According to HSE, the (001) facet of SnK2Br4 in C2/m, monoclinic (slab thickness = 15.7 Å) has a surface ionisation energy of 5.78 eV. According to r²SCAN, YTlNa2F8 in Pmmm, orthorhombic has a calculated energy gap of 3.57 eV. According to r²SCAN, SrSi2B2O8 in Pnma has a 44 component of the elastic stiffness tensor in Voigt notation of 71.9 GPa, a 55 component of the elastic stiffness tensor in Voigt notation of 69.9 GPa and a 66 component of the elastic stiffness tensor in Voigt notation of 62.6 GPa. At the r²SCAN level, AgZrB in R3m, rhombohedral shows a real part of the dielectric function at 633 nm of -7.8 and an imaginary part of the dielectric constant at a wavelength of 633 nm of 18. According to HSE, BaV2O5 in Pmmn has a high-frequency relative permittivity of 3.77, an optical refractive index of 1.94, a refractive index anisotropy (Δn) of 0.051, a reflectance R (hν < Eg) of 0.102 and an αe of 13.3 Å³ per formula unit. At the r²SCAN level, MnCsBr3 in P63/mmc, hexagonal (+2% equibiaxial strain in (0001), other strain components zero) (remark: not the ground state) shows a total magnetic moment per atom of 1.00 μB/atom. According to r²SCAN, LaNiSn in C2/m has an average La Bader charge of 1.36 e, an average Ni Bader charge of -0.70 e and an average Sn Bader charge of -0.66 e. At the r²SCAN level, Pd5ZrCa4 in P4/mmm, tetragonal shows a real part of the dielectric function at 633 nm of -10 and an imaginary part of the dielectric constant at a wavelength of 633 nm of 9.6.